Calculated properties

A statistically disordered mixed crystal of Ga0.633As0.367P in F-43m was studied in r2SCAN (remark: The cell didn't keep the structure that is given, since its atoms moved up to 0.9 Å from their sites and it was strained by 7%, so its values are those of a distorted form), where its mean Ga–P bond distance in the given structure equals 2.38 Å and its mean As–P bond distance in the given structure equals 2.53 Å.